| compound | space group | method | result |
|---|---|---|---|
| tetragonal Ca3AgGa2 | P4/mmm | r²SCAN | worst-axis ρ0λ 17.2 ×10⁻¹⁶ Ω m² |
| monoclinic Ca6Sb2PS | P2_1/c | r²SCAN+rVV10 | worst-axis ρ0λ 215 ×10⁻¹⁶ Ω m²; charge-current spin polarization Pj 99 % |
| rhombohedral Y2Zn15Ga2 | R-3m | r²SCAN | worst-axis ρ0λ 21.6 ×10⁻¹⁶ Ω m² |
| tetragonal CeAc4N5 | I4 | r²SCAN | worst-axis ρ0λ 138 ×10⁻¹⁶ Ω m² |
| orthorhombic Ba2Pd2Zn | Immm | r²SCAN | worst-axis ρ0λ 23.3 ×10⁻¹⁶ Ω m² |
| monoclinic SrIn3Bi3 | P2_1/m | r²SCAN+rVV10 | worst-axis ρ0λ 57.8 ×10⁻¹⁶ Ω m² |
| triclinic AgGa3Al3 | P-1 | r²SCAN | worst-axis ρ0λ 9.89 ×10⁻¹⁶ Ω m² |
| orthorhombic AuInSn | Pnma | r²SCAN | worst-axis ρ0λ 16.3 ×10⁻¹⁶ Ω m² |